When Ba3CaRu2O9 (P-3m1) is calculated with r2SCAN, the VB1–VB2 splitting in the spin channel of the VBM is 0.03 eV. We ran r2SCAN+U+rVV10 shifted to the HSE06 gap on FrTiBr3 (C2/m, #12) and found that its refractive index in the long-wavelength limit is 1.89, its ε_∞ is 3.58, its index of refraction at 589 nm is 1.97, its static electronic birefringence is 0.090, its refractive-index anisotropy at 589 nm is 0.186 and its photon energy hν at the 1 per micron onset of direct absorption is 2.63 eV. When MgV4O8F4 (P1, #1) is calculated with r2SCAN+U, the principal EFG component V_zz at the Mg site is 1.05 ×10²¹ V/m², the quadrupole asymmetry parameter for magnesium is 0.28, the magnitude of C_Q(Mg) is 5.07 MHz and the Mg NQR frequency ν_NQR (highest line) is 1.50 MHz. When Y6C3SeS2 (C2/m) is calculated with r2SCAN, the mean energy of the filled sulfur 3p states measured from the valence band edge is -3.58 eV.